Simulation summary

Q: What does r²SCAN + SOC give for electrons in BaDy2PdO5 (P4/mbm)?
A: The Seebeck coefficient at 600 K (doping 1e+18 per cm³) is -798 μV/K, the Seebeck coefficient at 600 K (doping 1e+19 per cm³) is -599 μV/K, the Seebeck coefficient at 600 K (doping 1e+20 per cm³) is -401 μV/K and the Seebeck coefficient at 600 K (doping 1e+21 per cm³) is -202 μV/K.